{"formula": "CeCr2Al20", "sg": "Fd-3m", "case": "(110) face, terminated by 2 Al over 5 Al", "xc": "r²SCAN", "WF [eV]": 4.4}
{"formula": "Sc2Ni2In", "sg": "P4/mbm", "case": "(110) surface, ending in 2 In over Sc", "xc": "r²SCAN", "WF [eV]": 4.4}
{"formula": "C14 HfAl2", "sg": "P63/mmc", "case": "(10-11) face, terminated by Hf over HfAl", "xc": "r²SCAN", "WF [eV]": 3.5}
{"formula": "YI2", "sg": "I4/mmm", "case": "(001) face", "xc": "r2SCAN+rVV10", "WF [eV]": 3.7}
{"formula": "Hf2BN", "sg": "P63/mmc", "case": "(10-15) face", "xc": "r²SCAN", "WF [eV]": 4.1}
{"formula": "BaNb4O6", "sg": "P4/mmm", "case": "(101) face, terminated by a half-occupied layer of BaNb over NbO2", "xc": "r²SCAN", "WF [eV]": 2.8}
{"formula": "Sc4SbI5", "sg": "C2/m", "case": "(001) face", "xc": "GGA-PBEsol", "WF [eV]": 3.5}
{"formula": "TiW4", "sg": "C2/m", "case": "(510) surface", "xc": "r²SCAN", "WF [eV]": 4.7}
{"formula": "Er5Au2Sb", "sg": "I4/mcm", "case": "(101) face, terminated by Er over Er and Er", "xc": "r²SCAN", "WF [eV]": 3.1}
{"formula": "CdSnP8", "sg": "P-1", "case": "(100) surface", "xc": "r²SCAN", "WF [eV]": 5.1}
{"formula": "ScTiCu4Ga2", "sg": "P4/mmm", "case": "(101) face, terminated by ScTi over Cu", "xc": "r²SCAN", "WF [eV]": 2.9}
{"formula": "Y4As2TeSe", "sg": "P2/m", "case": "(001) surface, ending in half a plane of TeSe over 2 Y", "xc": "r2SCAN+rVV10", "WF [eV]": 4.4}
{"formula": "Sc3ZnAl7Ge", "sg": "Pmmm", "case": "(112) surface", "xc": "r²SCAN", "WF [eV]": 4.2}
{"formula": "HfNiSi", "sg": "Pnma", "case": "(112) surface, no spin", "xc": "r²SCAN", "WF [eV]": 4.3}
{"formula": "ZrFe2Zn20", "sg": "Fd-3m", "case": "(100) face, terminated by Zn (out of Fe2Zn2) over 4 Zn", "xc": "r²SCAN", "WF [eV]": 4.3}
{"formula": "HfZr", "sg": "R-3m", "case": "(10-17) face", "xc": "r2SCAN+D4", "WF [eV]": 3.9}
{"formula": "LiPd2Al", "sg": "Fm-3m", "case": "(210) face", "xc": "r²SCAN", "WF [eV]": 3.9}
{"formula": "K2GeH2", "sg": "P-1", "case": "(001) face", "xc": "r²SCAN", "WF [eV]": 2.5}
{"formula": "C15 Laves phase CeIr2", "case": "(100) face, terminated by 2 Ir over Ce", "xc": "r²SCAN", "WF [eV]": 4.3}
{"formula": "Sc6Mg2N", "sg": "Fm-3m", "case": "(110) face", "xc": "r²SCAN", "WF [eV]": 3.5}
{"formula": "GdV2Al20", "sg": "Fd-3m", "case": "(110) face, terminated by 4.5 Al (out of 5 Al) over 2 Al", "xc": "r²SCAN", "WF [eV]": 4.1}
{"formula": "Ta3MoSi2", "sg": "Fmm2", "case": "(110) face, film 8.7 angstroms in thickness", "xc": "HSE", "WF [eV]": 4.0}
{"formula": "ScRh2Cd", "sg": "Fm-3m", "case": "(210) face", "xc": "r²SCAN", "WF [eV]": 3.9}
{"formula": "ScZn2", "sg": "P63/mmc", "case": "(10-11) surface, ending in half a plane of ScZn over Sc", "xc": "r²SCAN", "WF [eV]": 3.4}
{"formula": "Sr5In2Bi6", "sg": "Pbam", "case": "(120) face, terminated by a half-occupied layer of Sr over SrBi", "xc": "r2SCAN+rVV10", "WF [eV]": 3.5}
{"formula": "Fe2Co2PtNi", "sg": "P-3m1", "case": "(11-20) face, film 8.1 angstroms in thickness", "xc": "r²SCAN", "WF [eV]": 4.9}
{"formula": "HoH3O3", "sg": "P63/m", "case": "(0001) face, film 3.5 angstroms in thickness", "xc": "GGA-PBEsol", "WF [eV]": 3.5}
{"formula": "MgY2S3", "case": "film with its surfaces parallel to the (100) planes, roughly 8 Å in thickness, corresponding to a {110} face of the cubic parent", "xc": "GGA-PBEsol", "WF [eV]": 3.0}
{"formula": "Ca4AgCuN2", "sg": "Amm2", "case": "(110) face, film 4.3 angstroms in thickness", "xc": "r²SCAN", "WF [eV]": 3.4}
{"formula": "Y3Si", "sg": "Pnma", "case": "(001) face, terminated by 2 Y over Y", "xc": "r²SCAN", "WF [eV]": 2.8}
{"formula": "ScNi2Pd4", "sg": "Pmma", "case": "(001) face", "xc": "r²SCAN", "WF [eV]": 4.7}
{"formula": "TaMo2C", "case": "film with its surfaces parallel to the (11-20) planes, ~8 Å thick, indexed on the ordered crystal's axes, outermost Mo replaced by Cr", "xc": "GGA-PBEsol", "WF [eV]": 4.0}